DFT results

r2SCAN shifted to the HSE06 gap gives Ca3C3Br2 in Cmcm a theoretical offset of the absorption onset above the band gap of 0.17 eV, an absorption threshold for vertical transitions at α = 10 μm⁻¹ of 2.81 eV, a coefficient of direct absorption for 589 nm light of 0.27 per μm and a theoretical maximum power conversion efficiency of a 0.5 μm thick solar cell from direct absorption of 18.0 %.
r2SCAN+rVV10 shifted to the HSE06 gap gives PrRb3Te6Tm2 in #12 (remark: 4f levels left out) a theoretical offset of the absorption onset above the band gap of 0.87 eV, an absorption threshold for vertical transitions at α = 10 μm⁻¹ of 2.92 eV, a coefficient of direct absorption for 589 nm light of 0.00 per μm and a theoretical maximum power conversion efficiency of a 0.5 μm thick solar cell from direct absorption of 4.7 %.
r2SCAN+U shifted to the HSE06 gap predicts that Sn2VF6 in P-3m1 has a theoretical offset of the absorption onset above the band gap of 0.11 eV, an absorption threshold for vertical transitions at α = 10 μm⁻¹ of 5.18 eV, a coefficient of direct absorption for 589 nm light of 0.00 per μm and a theoretical maximum power conversion efficiency of a 0.5 μm thick solar cell from direct absorption of 14.2 %.
r2SCAN+U shifted to the HSE06 gap gives Fe2O7PV in #8 a theoretical offset of the absorption onset above the band gap of 0.36 eV, an absorption threshold for vertical transitions at α = 10 μm⁻¹ of 2.92 eV, a coefficient of direct absorption for 589 nm light of 2.1 per μm and a theoretical maximum power conversion efficiency of a 0.5 μm thick solar cell from direct absorption of 17.2 %.
r2SCAN shifted to the HSE06 gap predicts that AtCs3O6Rb2 in #12 has a theoretical offset of the absorption onset above the band gap of 0.39 eV, an absorption threshold for vertical transitions at α = 10 μm⁻¹ of 3.58 eV, a coefficient of direct absorption for 589 nm light of 0.00 per μm and a theoretical maximum power conversion efficiency of a 0.5 μm thick solar cell from direct absorption of 4.3 %.
r2SCAN+rVV10 shifted to the HSE06 gap predicts that AsI3Zn3 in #6 has a theoretical offset of the absorption onset above the band gap of 0.15 eV, an absorption threshold for vertical transitions at α = 10 μm⁻¹ of 3.53 eV, a coefficient of direct absorption for 589 nm light of 0.00 per μm and a theoretical maximum power conversion efficiency of a 0.5 μm thick solar cell from direct absorption of 9.7 %.
r2SCAN+rVV10 shifted to the HSE06 gap gives C10H16Cl4N6Pd in P-1 a theoretical offset of the absorption onset above the band gap of 0.17 eV, an absorption threshold for vertical transitions at α = 10 μm⁻¹ of 4.01 eV, a coefficient of direct absorption for 589 nm light of 0.00 per μm and a theoretical maximum power conversion efficiency of a 0.5 μm thick solar cell from direct absorption of 6.5 %.
r2SCAN+rVV10 shifted to the HSE06 gap gives C10H8BCl2N2 in #2 a theoretical offset of the absorption onset above the band gap of 0.07 eV and a theoretical maximum power conversion efficiency of a 0.5 μm thick solar cell from direct absorption of 2.9 %.
r2SCAN+U shifted to the HSE06 gap predicts that CrMnO6Sn in #102 has a theoretical offset of the absorption onset above the band gap of 0.10 eV, an absorption threshold for vertical transitions at α = 10 μm⁻¹ of 2.36 eV, a coefficient of direct absorption for 589 nm light of 0.00 per μm and a theoretical maximum power conversion efficiency of a 0.5 μm thick solar cell from direct absorption of 15.3 %.
r2SCAN+U+rVV10 shifted to the HSE06 gap predicts that LaFe2Br8 in Cm has a theoretical offset of the absorption onset above the band gap of 0.06 eV, an absorption threshold for vertical transitions at α = 10 μm⁻¹ of 2.89 eV, a coefficient of direct absorption for 589 nm light of 2.3 per μm and a theoretical maximum power conversion efficiency of a 0.5 μm thick solar cell from direct absorption of 22.5 %.
r2SCAN+rVV10 shifted to the HSE06 gap gives PdPtCl6 in C2/m a theoretical offset of the absorption onset above the band gap of 0.42 eV, an absorption threshold for vertical transitions at α = 10 μm⁻¹ of 2.54 eV, a coefficient of direct absorption for 589 nm light of 0.78 per μm and a theoretical maximum power conversion efficiency of a 0.5 μm thick solar cell from direct absorption of 15.6 %.